DFT (PBEsol) predicts that AuMgTa2 in #123 has a lowest optical phonon at the zone centre (negative if imaginary) of 86.19 cm⁻¹.
PET-OMat-S (machine-learned potential) predicts that Au2CuNiSn2 in #71 (at a pressure of 8 GPa) has a lowest optical phonon at the zone centre (negative if imaginary) of 53.49 cm⁻¹.
HSE06 hybrid DFT predicts that AuLaPdZn in #160 (keeping the LaPdCuZn lattice) has a lowest optical phonon at the zone centre (negative if imaginary) of 84.10 cm⁻¹.
r2SCAN meta-GGA gives BaSrGe2O6 in Fm-3m a lowest optical phonon at the zone centre (negative if imaginary) of 119.4 cm⁻¹.
SevenNet-0 (machine-learned potential) predicts that MnNi2Pt2 in #12 (remark: not the ground state) has a lowest optical phonon at the zone centre (negative if imaginary) of 94.84 cm⁻¹.
r2SCAN meta-GGA predicts that Al2GaIn5O12 in #1 (+2% (100) biaxial strain) has a lowest optical phonon at the zone centre (negative if imaginary) of 105.4 cm⁻¹, a mean electronic relative permittivity of 4.011 and a long-wavelength refractive index (mean over directions) of 2.003.
DFT (PBEsol) predicts that Cu2Ni3Y in #191 has a lowest optical phonon at the zone centre (negative if imaginary) of 64.04 cm⁻¹.
HSE06 hybrid DFT predicts that AgGa2LiS4 in #121 (+1.2% (001) biaxial strain) has a lowest optical phonon at the zone centre (negative if imaginary) of 63.74 cm⁻¹.
r2SCAN meta-GGA gives AgC3FLa2O9 in #187 a lowest optical phonon at the zone centre (negative if imaginary) of 67.10 cm⁻¹, a mean electronic relative permittivity of 3.250, a long-wavelength refractive index (mean over directions) of 1.803 and a birefringence (extraordinary less ordinary index) of -0.190.
HSE06 hybrid DFT gives MAX-phase AlNTi2 (uniaxial [1-100] strain of -1%) a lowest optical phonon at the zone centre (negative if imaginary) of 110.2 cm⁻¹.
HSE06 hybrid DFT gives PRuSr in #129 (-2.4% biaxial (001) strain at constant perpendicular cell length) a lowest optical phonon at the zone centre (negative if imaginary) of 86.11 cm⁻¹.
HSE06 hybrid DFT gives MgNY3 in #221 (-3% (001) biaxial strain) a lowest optical phonon at the zone centre (negative if imaginary) of 113.8 cm⁻¹.
PET-OMAD-S (machine-learned potential) gives MgNb2Ni3 in #123 (+1.6% biaxial (001) strain at constant perpendicular cell length) a lowest optical phonon at the zone centre (negative if imaginary) of 82.59 cm⁻¹.
SevenNet-l3i5 (machine-learned potential) predicts that Al2AuCuSe4 in #82 has a lowest optical phonon at the zone centre (negative if imaginary) of 19.77 cm⁻¹.
DFT (PBEsol) gives Heusler HfInPd2 a lowest optical phonon at the zone centre (negative if imaginary) of 91.60 cm⁻¹.
r2SCAN meta-GGA gives In3SbSe2 in Immm (at 0.5 GPa) a lowest optical phonon at the zone centre (negative if imaginary) of 37.41 cm⁻¹.
r2SCAN meta-GGA gives GaIn2N3 in #156 a lowest optical phonon at the zone centre (negative if imaginary) of 71.20 cm⁻¹, a mean lattice thermal conductivity at 300 K of 56.45 W/(m K), a lattice thermal conductivity across the c axis at 300 K of 59.23 W/(m K), a lattice thermal conductivity along the c axis at 300 K of 50.90 W/(m K) and a mean lattice thermal conductivity at 300 K with a single isotope of each element of 57.70 W/(m K).
DFT (PBEsol) gives Zn3SnSe4 in I-42m a lowest optical phonon at the zone centre (negative if imaginary) of 35.07 cm⁻¹, a mean electronic relative permittivity of 8.952 and a long-wavelength refractive index (mean over directions) of 2.992.
DFT (PBEsol) predicts that AgInS2 in #160 has a lowest optical phonon at the zone centre (negative if imaginary) of 33.76 cm⁻¹.
PET-OMat-S (machine-learned potential) predicts that Cd3Hg3Se5Te in #156 (-1.5% (10-10) biaxial strain) has a lowest optical phonon at the zone centre (negative if imaginary) of 14.68 cm⁻¹.
DFT (PBEsol) gives Sc3ZnO in P63/m a lowest optical phonon at the zone centre (negative if imaginary) of 36.09 cm⁻¹.
N12 gives cubic Mg2Si (+2% (111) biaxial strain) a lowest optical phonon at the zone centre (negative if imaginary) of 250.3 cm⁻¹.
DFT (PBEsol) gives Ag3Hg2 in #12 a lowest optical phonon at the zone centre (negative if imaginary) of 64.41 cm⁻¹.
PET-OMat-S (machine-learned potential) predicts that Mo3N2W in #25 (uniaxial [001] strain of -1%) has a lowest optical phonon at the zone centre (negative if imaginary) of 109.1 cm⁻¹.
rVV10 predicts that O4Ru in #15 (at a pressure of 3 GPa) has a lowest optical phonon at the zone centre (negative if imaginary) of 66.59 cm⁻¹.
MACE-MPA-0 (machine-learned potential) gives B2NP in #115 (remark: doubtful: it relaxed to a cell whose proportions differ from the given one's by over 8%) a lowest optical phonon at the zone centre (negative if imaginary) of 313.3 cm⁻¹.
DFT (PBEsol) predicts that damiaoite (In2Pt) (applied [110]–[001] shear of +4.5%) has a lowest optical phonon at the zone centre (negative if imaginary) of 132.6 cm⁻¹.
DFT (PBEsol) predicts that Mg2YNbO6 in R3 (on the lattice of Mg2ScNbO6) has a lowest optical phonon at the zone centre (negative if imaginary) of 176.9 cm⁻¹, a mean electronic relative permittivity of 4.405, a long-wavelength refractive index (mean over directions) of 2.099 and a birefringence (extraordinary less ordinary index) of -0.050.
PET-MAD-S 1.6 (machine-learned potential) predicts that Hg4Se3Te in #160 has a lowest optical phonon at the zone centre (negative if imaginary) of 18.24 cm⁻¹.
MACE-MPA-0 (machine-learned potential) gives Al3C2NTi6 in #8 (-2.4% (010) biaxial strain) a lowest optical phonon at the zone centre (negative if imaginary) of 157.4 cm⁻¹.
DFT (PBEsol) predicts that AlGaIn3N5 in #8 has a lowest optical phonon at the zone centre (negative if imaginary) of 83.23 cm⁻¹.
r2SCAN meta-GGA gives Ba3Hf2O7 in #139 (+1.5% biaxial (100) strain at constant perpendicular cell length) a lowest optical phonon at the zone centre (negative if imaginary) of 61.16 cm⁻¹, a mean electronic relative permittivity of 4.130 and a long-wavelength refractive index (mean over directions) of 2.032.